DFT results

Calculations on monoclinic RbAgHCl3 (C2/m, #12) with r2SCAN+rVV10 yield an enthalpy of formation of -1.1 eV atom⁻¹.
Calculations on Ti3TaSe6Te2 (P2/m) (on the lattice of Hf3TaSe6Te2) with MS-B86bl yield an electronic density of states near the Fermi level (within about 0.4 eV) of 0.506 states/eV per atom.
With r2SCAN meta-GGA, we obtain for cubic Hf3Ga (Pm-3m, #221) an average volume per atom of 20 Å³ per atom.
Calculations on orthorhombic Pb3CaTe4 (Cmmm, #65) with PET-MAD-S 1.6 (machine-learned potential) yield a softest optical mode frequency at q = 0 (negative if unstable) of 27.54 cm⁻¹.
Calculations on rhombohedral ordered Ga0.25Al0.75N (R3m, #160) (in the InAl3N4 lattice) with DFT (PBEsol) yield a softest optical mode frequency at q = 0 (negative if unstable) of 125.5 cm⁻¹, an orientationally averaged electronic relative permittivity ε_r,∞ of 5.180, a long-wavelength index of refraction (isotropic average) of 2.276 and a signed birefringence (n_ε − n_ω) of 0.008.
With r2SCAN meta-GGA, we obtain for tetragonal ordered Ni7Ga0.5Al0.5 (P4/mmm, #123) an enthalpy of formation of -0.2 eV atom⁻¹.
With r2SCAN meta-GGA, we obtain for tetragonal CoRhPt (I4mm, #107) a number of 3d electrons per cobalt atom in filled states of 7.6, an occupied Co 3d band center relative to the Fermi level of -3.09 eV, a number of 4d electrons per rhodium atom in filled states of 8.3, an occupied Rh 4d band center relative to the Fermi level of -2.83 eV, a number of 5d electrons per platinum atom in filled states of 9.0 and an occupied Pt 5d band center relative to the Fermi level of -3.66 eV.
Calculations on Ti2Ir3In (P4/mmm) with r2SCAN meta-GGA yield an average volume per atom of 16 Å³ per atom.
With DFT (PBEsol), we obtain for orthorhombic ordered Mg2.5Cd2.5Y (Pmmm, #47) (1:1 superlattice) an average volume per atom of 22 Å³ per atom.
Calculations on the (110) surface of tetragonal Cs3MnF7 (P4/mbm, #127) (top layer half a layer of Cs2F2, then Cs) with r2SCAN+U yield a local moment on the manganese atoms nearest the surface of 2.50 Bohr magnetons.
Calculations on triclinic CuMn2CrO6 (P1, #1) with r2SCAN+U yield a bulk modulus K of 193 GPa.
With r2SCAN with HSE06 band edges, we obtain for a boron monovacancy (V_B) in hexagonal Ba3(BO3)As (P63/mmc, #194) (remark: further charges may be stable) a (2-/3-) thermodynamic transition level above the valence band edge of 1.11 eV and a (2-/3-) thermodynamic transition level below the conduction band edge of 1.18 eV.
Calculations on rhombohedral Dy6IrO12 (R-3, #148) with r2SCAN meta-GGA (remark: 4f levels left out) yield a hull distance of 0.0 meV atom⁻¹, a crystallographic density D_x of 8.85 g/cm^3, a total mag. moment w/o 4f contribution of 0.00 μB per formula unit and a formation energy E_f calculated with spin–orbit coupling (SOC) of -3.283 eV atom⁻¹.
Calculations on a-SiBOxNy (Si:B = 78:22, O:N = 47:53) with r2SCAN+rVV10 (remark: a learned potential made the glass) yield a dens. of 2.576 g/cm^3, a Young modulus of 147.702 GPa, an avg. CN of cations of 3.749, an average bond distance of 1.649 Å and a formation energy per atom of -1.801 eV atom⁻¹.
With r2SCAN meta-GGA, we obtain for orthorhombic Pt3Ni2CuAl6 (Cmmm, #65) (biaxial ε_∥ = -1.5%, (001) plane) an a of 5.698 Å, a cell parameter along the b axis of 17.21 Å, a unit-cell parameter c of 3.263 Å, a crystallographic density D_x of 9.632 g/cm^3, an average distance from each atom to its closest neighbor of 2.583 Å and a shortest Ni–neighbor distance in the first coordination shell of 2.563 Å.
With r2SCAN meta-GGA, we obtain for monoclinic RbK2HgF6 (P21/c, #14) an average mercury spin moment with its induced spin polarisation included of 1 Bohr magnetons.
With DFT (PBEsol), we obtain for the (101) surface of tetragonal La3Ti2N6 (I4/mmm, #139) (3.9-Å-thick slab) an electronic density of states near the Fermi level (within about 0.2 eV) of 0.682 states/eV per atom.
With DFT-LDA, we obtain for rhombohedral Ti3TaC2N2 (R-3m, #166) (biaxial ε_∥ = +2.25%, (10-10) plane) an electronic density of states near the Fermi level (within about 0.2 eV) of 0.360 states/eV per atom.
Calculations on monoclinic Mg4NiO5 (C2/m, #12) with r2SCAN+U yield a bulk modulus K of 175 GPa.
With r2SCAN+SOC, we obtain for monoclinic WPS5 (C2/c, #15) a calculated electronic band gap of 0.0 eV.
Calculations on the lithium-vacancy pair (Li_Zn–V_Ga) in monoclinic InGaZnO4 (P2/m, #10) (ordered alloy) with HSE06 hybrid DFT (remark: the host may rearrange around Li_Zn–v_Ga(+2); the host may rearrange around Li_Zn–v_Ga(+1); Li_Zn–v_Ga can rearrange into a lower defect) yield a (2+/+) thermodynamic transition level above the valence band edge of 0.62 eV and a (2+/+) thermodynamic transition level below the conduction band edge of 2.36 eV.
Calculations on orthorhombic Cs2TiTeSe2 (Cmcm, #63) with HSE06 hybrid DFT yield a calculated electronic band gap of 1.7 eV.
With r2SCAN+U, we obtain for monoclinic Ba4LaTi5O15 (C2/m, #12) a ρλ figure of merit along the worst transport axis of 67.7 ×10⁻¹⁶ Ω m² and a transport spin polarisation of 98 %.
With HSEsol, we obtain for the (311) surface of cubic Mn3Pt (Pm-3m, #221) (6.5-Å-thick slab) (remark: doubtful: the result may owe much to the strain of another method's geometry) a magnetic moment per atom of 3.2 Bohr magnetons per atom.
Calculations on hexagonal MoP (P63/mmc, #194) (+2% biaxial strain parallel to (0001), zero out-of-plane strain) with DFT (PBEsol) yield a softest optical mode frequency at q = 0 (negative if unstable) of 166.8 cm⁻¹.
With HSE06 hybrid DFT, we obtain for half-Heusler ZrCoSb a calculated electronic band gap of 1.6 eV.
Calculations on tetragonal CoCu2Al3 (P4/mmm, #123) with r2SCAN meta-GGA yield an EFG tensor eigenvalue V_zz for Co of 0.82 ×10²¹ V/m², an electric field gradient asymmetry η at the cobalt nucleus of 0.00, a Co NQCC (absolute value) of 8.31 MHz, a Co NQR frequency ν_NQR (highest line) of 1.78 MHz, an EFG tensor eigenvalue V_zz for Cu of -1.08 ×10²¹ V/m² and an electric field gradient asymmetry η at the copper nucleus of 0.00.
Calculations on monoclinic K2Ag2ThS4 (C2/m, #12) with r2SCAN meta-GGA yield an average volume per atom of 25 Å³ per atom.
With DFT (PBEsol), we obtain for NaAlTe2 (I-42d) (on the lattice of AgAlTe2) a calculated minimum direct band gap of 2.669 eV.
Calculations on orthorhombic Ru2SnP (Pmmn, #59) with r2SCAN meta-GGA yield a Re(ε) at 633 nm of 4.9 and an optical dielectric constant (imaginary part, 633 nm) of 14.
With r2SCAN+rVV10, we obtain for a-As0.29Te0.18Se0.53 (remark: a learned potential made the glass) a dens. of 4.707 g/cm^3, a Young modulus of 15.790 GPa, a mean coordination number (MCN) of 2.323, an average bond distance of 2.486 Å and a formation energy per atom of 0.009 eV atom⁻¹.
With r2SCAN+rVV10 shifted to the HSE06 gap, we obtain for monoclinic Rb2CeSnS4 (P2/m, #10) a refractive index in the long-wavelength limit of 2.67, an electronic dielectric constant of 7.15, an optical constant n at 589 nm of 2.18, a static electronic birefringence of 0.738, a birefringence at 589 nm of 0.744 and a direct absorption edge (α = 1 μm⁻¹) of 1.07 eV.